Computed values

[r2SCAN meta-GGA] Ba2IrTaO6 (Fm-3m): phonon entropy S_ph(50 K) = 16 J/(mol K), phonon entropy S_ph(100 K) = 62 J/(mol K), phonon entropy S_ph(200 K) = 154 J/(mol K), phonon entropy S_ph(298 K) = 228 J/(mol K), phonon entropy S_ph(600 K) = 381 J/(mol K), phonon entropy S_ph(1000 K) = 503 J/(mol K)
[r2SCAN+rVV10] Ge3SeS2 (P21/m): molar heat capacity at constant volume at 50 K = 52.8 J/(mol K), molar heat capacity at constant volume at 100 K = 98.4 J/(mol K), molar heat capacity at constant volume at 200 K = 132.0 J/(mol K), molar heat capacity at constant volume at 298 K = 141.0 J/(mol K), molar heat capacity at constant volume at 600 K = 147.6 J/(mol K), molar heat capacity at constant volume at 1000 K = 148.8 J/(mol K)
[r2SCAN meta-GGA] La3Rh2In3Ge (P-62m): energy above the convex hull = 107 meV atom⁻¹, cohesive energy of the solid = 4.48 eV per atom, total density of states (TDOS) at E_F = 0.45 per eV per atom, bare Sommerfeld coefficient = 9.54 mJ/(mol K²), theoretical density = 7.94 g/cc
[r2SCAN meta-GGA] SrLa2Pd9 (R-3m): energy above the convex hull = 32 meV atom⁻¹, cohesive energy of the solid = 4.57 eV per atom, total density of states (TDOS) at E_F = 0.40 per eV per atom, bare Sommerfeld coefficient = 11.3 mJ/(mol K²), theoretical density = 9.50 g/cc